At the DFT (r2SCAN) level, Ni2PdCuN (space group P4/mmm, tetragonal) shows an energy above hull of 51 meV/atom, a cohesive energy of 4.42 eV/atom, a states at Fermi level of 0.82 per eV per atom, an unenhanced Sommerfeld coefficient of 9.65 mJ/(mol K²) and a density of 9.20 g/cm³.
At the PBEsol+DMFT level, RuPt (space group P4/mmm, tetragonal) shows an electronic heat capacity coefficient γ of 7.600 mJ/(mol K²).
According to DFT (r2SCAN), LaPtAuCd2 (space group I4mm, tetragonal) has an energy above hull of 3 meV/atom, a cohesive energy of 3.74 eV/atom, a states at Fermi level of 0.52 per eV per atom, an unenhanced Sommerfeld coefficient of 6.10 mJ/(mol K²), a density of 11.04 g/cm³ and a formation energy with spin-orbit coupling of -0.696 eV/atom.
According to r2SCAN+rVV10, Sb17S27 (space group P1) has an energy above hull of 68 meV/atom, a cohesive energy of 3.21 eV/atom, a states at Fermi level of 0.16 per eV per atom, an unenhanced Sommerfeld coefficient of 16.3 mJ/(mol K²), a density of 4.37 g/cm³ and a formation energy with spin-orbit coupling of -0.230 eV/atom.
At the DFT (r2SCAN) level, LaPdPtZn2 (space group Imm2) shows an energy above hull of 99 meV/atom, a cohesive energy of 4.06 eV/atom, a states at Fermi level of 0.48 per eV per atom, an unenhanced Sommerfeld coefficient of 5.65 mJ/(mol K²), a density of 9.86 g/cm³ and a formation energy with spin-orbit coupling of -0.709 eV/atom.
At the DFT (r2SCAN) level, BaCu2Ga (space group Pmmn) shows an energy above hull of 19 meV/atom, a cohesive energy of 3.40 eV/atom, a states at Fermi level of 0.48 per eV per atom, an unenhanced Sommerfeld coefficient of 4.56 mJ/(mol K²) and a density of 6.19 g/cm³.
At the DFT (r2SCAN) level, Ca3Zn2In9 (space group Immm, orthorhombic) shows an energy above hull of 55 meV/atom, a cohesive energy of 2.54 eV/atom, a states at Fermi level of 0.35 per eV per atom, an unenhanced Sommerfeld coefficient of 11.6 mJ/(mol K²) and a density of 6.11 g/cm³.
According to r2SCAN+U, TiVO4 (space group Pmn2_1, orthorhombic) has an isochoric heat capacity (50 K) of 9.0 J/(mol K), an isochoric heat capacity (100 K) of 36.0 J/(mol K), an isochoric heat capacity (200 K) of 82.8 J/(mol K), an isochoric heat capacity (298 K) of 109.2 J/(mol K), an isochoric heat capacity (600 K) of 136.8 J/(mol K) and an isochoric heat capacity (1000 K) of 144.6 J/(mol K).
According to DFT (r2SCAN), Ca2RhAl3 (space group R-3m) has an energy above hull of 59 meV/atom, a cohesive energy of 3.95 eV/atom, a states at Fermi level of 0.45 per eV per atom, an unenhanced Sommerfeld coefficient of 6.30 mJ/(mol K²) and a density of 3.73 g/cm³.
According to DFT (r2SCAN), Mn2RuRh (space group P4/mmm, tetragonal) has an energy above hull of 27 meV/atom, a cohesive energy of 4.81 eV/atom, a states at Fermi level of 0.59 per eV per atom, an unenhanced Sommerfeld coefficient of 5.56 mJ/(mol K²) and a density of 9.55 g/cm³.
At the r2SCAN+rVV10 level, Ho2Sb5 (space group P2_1/m, monoclinic) (remark: 4f levels left out) shows an energy above hull of 19 meV/atom, a states at Fermi level of 0.24 per eV per atom, an unenhanced Sommerfeld coefficient of 3.92 mJ/(mol K²), a density of 8.03 g/cm³ and a formation energy with spin-orbit coupling of -0.764 eV/atom.
According to DFT (r2SCAN), HfCoAs (space group Pnma, orthorhombic) has an isochoric heat capacity (50 K) of 17.4 J/(mol K), an isochoric heat capacity (100 K) of 44.4 J/(mol K), an isochoric heat capacity (200 K) of 64.2 J/(mol K), an isochoric heat capacity (298 K) of 69.9 J/(mol K), an isochoric heat capacity (600 K) of 73.5 J/(mol K) and an isochoric heat capacity (1000 K) of 74.4 J/(mol K).
According to r2SCAN+rVV10, SrCa2Te3 (space group Immm, orthorhombic) has a vibrational entropy (50 K) of 37.8 J/(mol K), a vibrational entropy (100 K) of 103.8 J/(mol K), a vibrational entropy (200 K) of 194.4 J/(mol K), a vibrational entropy (298 K) of 251.4 J/(mol K), a vibrational entropy (600 K) of 354.6 J/(mol K) and a vibrational entropy (1000 K) of 430.8 J/(mol K).
At the DFT (r2SCAN) level, K3Hg4F12 (space group Im-3, cubic) shows an energy above hull of 17 meV/atom, a cohesive energy of 2.78 eV/atom, a states at Fermi level of 0.30 per eV per atom, an unenhanced Sommerfeld coefficient of 13.3 mJ/(mol K²), a density of 5.57 g/cm³ and a formation energy with spin-orbit coupling of -1.990 eV/atom.
At the DFT (r2SCAN) level, SrSi (space group Cmcm) shows an energy above hull of 20 meV/atom, a cohesive energy of 3.76 eV/atom, a states at Fermi level of 0.42 per eV per atom, an unenhanced Sommerfeld coefficient of 1.96 mJ/(mol K²) and a density of 3.45 g/cm³. As measured, SrSi (CrB type (CaSi isotype), Cmcm) has a density of 3.47 g/cm³ (single crystal, X-ray density).
According to a learned potential, harmonic, at constant volume, without any electrons' part, on a structure that the potential relaxed and DFT didn't, Zr2GaN (space group P63/mmc) (element: Ga) has a harmonic heat capacity at 298 K by a learned potential of 85.2 J/(mol K).
At the DFT (r2SCAN) level, Nd2RhSi3 (space group P6/mmm, hexagonal) shows an energy above hull of 0.0 meV/atom, a states at Fermi level of 0.39 per eV per atom, an unenhanced Sommerfeld coefficient of 5.52 mJ/(mol K²) and a density of 6.37 g/cm³.
According to DFT (r2SCAN), Sm4Pd4Si3 (space group C2/c, monoclinic) has a states at Fermi level of 0.50 per eV per atom, an unenhanced Sommerfeld coefficient of 13.1 mJ/(mol K²) and a density of 8.36 g/cm³.
At the DFT (r2SCAN) level, Sc6SiAs2Se3 (space group C2/m, monoclinic) shows an energy above hull of 6 meV/atom, a cohesive energy of 5.14 eV/atom, a states at Fermi level of 0.32 per eV per atom, an unenhanced Sommerfeld coefficient of 9.1 mJ/(mol K²) and a density of 4.61 g/cm³.
According to PET-OMAD-S (machine-learned potential), InNbO4 (space group C2/m) has a mean linear thermal expansion coefficient at 300 K of 2.667 10⁻⁶/K, a mean Grüneisen parameter at 300 K of 0.549, a heat capacity at constant pressure at 300 K of 116.52 J/(mol K) and an entropy at 298.15 K of 126.90 J/(mol K).
According to DFT (r2SCAN), SrMg4Sn3 (space group P4/mmm) has an energy above hull of 3 meV/atom, a cohesive energy of 2.71 eV/atom, a states at Fermi level of 0.11 per eV per atom, an unenhanced Sommerfeld coefficient of 2.16 mJ/(mol K²), a density of 4.12 g/cm³ and a formation energy with spin-orbit coupling of -0.413 eV/atom.
At the r2SCAN+rVV10 level, amorphous Si0.89Al0.11O0.669N0.851 (remark: a learned potential made the glass) shows a vibrational entropy at 300 K of 1.36 k_B per atom and a zero-point energy of 108 meV/atom.
At the harmonic phonons (r2SCAN+U, with PBEsol+U's Born charges) level, AlV3O6F2 (space group Pmma, orthorhombic) shows a ratio of the lowest phonon gap's upper edge to its lower (1 if there is no gap) by r2SCAN+U of 1, a zero-point energy by r2SCAN+U of 75.5 meV per atom, a vibrational entropy at 298 K by r2SCAN+U of 179 J/(mol K) and a harmonic heat capacity at 298 K by r2SCAN+U of 216 J/(mol K).
At the DFT (PBEsol) level, CaSnSe2 (space group R-3m, rhombohedral) shows an entropy at 298.15 K of 166.12 J/(mol K).